Simulation summary

With rVV10, we obtain for C6Cl6 (P21/c) a cell volume V of 442.1 Å³, a number of atoms in the cell of 24 and a volume per atom of 18.42 Å³.
Calculations on orthorhombic Th3NiPt2 (Cmcm) with r²SCAN yield a volume of the unit cell of 570.5 Å³, a number of atoms in the cell of 24 and a volume per atom of 23.77 Å³.
With HSE, we obtain for tetragonal Hf2ZrO6 (P42/nmc) a unit cell volume of 199.6 Å³ and a number of atoms in the cell of 18.
With GGA-PBE, we obtain for Mg2CuAlGe2 (P-4m2) a unit cell volume (Z = 1) of 107.5 Å³ and a volume per atom of 17.91 Å³.
With r²SCAN, we obtain for alpha-NaVO3 (C2/c) a cell volume V of 554.0 Å³ and a number of formula units Z of 8.
Calculations on K4In4AsP3 (P1) with r2SCAN+D3(BJ) yield a volume of the conventional unit cell of 347.5 Å³, a number of formula units Z of 1 and a volume per atom of 28.96 Å³.
Calculations on orthorhombic Tl2Sn (Cmcm) with r²SCAN yield a unit cell volume of 355.1 Å³ and a number of formula units Z of 4.
Calculations on hexagonal Zr20Pd3Ge9 (P63/mcm) with r²SCAN yield a unit cell volume of 1272 Å³ and a number of atoms in the cell of 64.
With r²SCAN, we obtain for orthorhombic Mg2ZnGa3 (Cmcm) a unit cell volume (24 atoms) of 429.6 Å³.
Calculations on LaPdSi (P63/mmc) with N12 yield a unit cell volume (Z = 2) of 128.6 Å³ and a volume per atom of 21.43 Å³.
Calculations on hexagonal SnGe (P63mc) with GFN1-xTB (tight binding) yield a unit cell volume of 113.1 Å³ and a number of formula units Z of 2.
With r²SCAN, we obtain for monoclinic Sr2BiTaO6 (C2/m) a unit cell volume (Z = 2) of 295.6 Å³.